Simulation summary

hcp Nb (P63/mmc) by PET-OMAD-S (machine-learned potential) -> unit cell volume (2 atoms) 36.10 Å³
calcium aluminum phosphide CaAl5P3 (Pm) by r2SCAN -> unit cell volume (72 atoms) 1465 Å³
K2Na2TiTe4 (C222) by HSE06 -> unit cell volume 755.4 Å³, number of formula units Z 2
Ta-Ir-Zn compound Ta4IrZn3 (Pmmm) by PET-MAD-S 1.6 (machine-learned potential) -> unit cell volume 126.0 Å³, number of atoms in the cell 8
Mn2CoZn (P4mm) by r2SCAN -> unit cell volume (4 atoms) 52.12 Å³
HgPbSSe (R-3m) by PBEsol -> unit cell volume (hexagonal axes) 578.9 Å³, number of atoms in the cell 24
A15 trivanadium silicide (Pm-3n) by r2SCAN -> unit cell volume 102.8 Å³, number of atoms in the cell 8
MoSiO2 (P3m1) by r2SCAN+rVV10 -> unit cell volume (Z = 1) 45.78 Å³, volume per atom 11.45 Å³
bcc strontium by LDA -> unit cell volume 92.62 Å³, number of atoms in the cell 2
BeSO4·4H2O (P-4m2) by r2SCAN+rVV10 -> unit cell volume (18 atoms) 170.8 Å³, volume per atom 9.490 Å³
Mn-Al compound MnAl5 (P-62m) by r2SCAN -> unit cell volume 89.28 Å³, number of atoms in the cell 6
scandium gallium nitride Sc2GaN3 (Immm) by LDA -> unit cell volume 124.2 Å³, number of formula units Z 2, volume per atom 10.35 Å³
cobalt gallium germanide Co4Ga3Ge (P4/mmm) by HSE12s (remark: doubtful) -> unit cell volume 118.2 Å³, number of atoms in the cell 8
CoCaOS (Cmc21) by HISS -> unit cell volume 274.5 Å³, number of formula units Z 4
Al4As3Sb (P-4m2) by WC -> unit cell volume 195.0 Å³, number of atoms in the cell 8
Lu-Sc-In compound LuSc3In4 (I4/mmm) by SevenNet-l3i5 (machine-learned potential) -> unit cell volume 371.7 Å³, number of atoms in the cell 16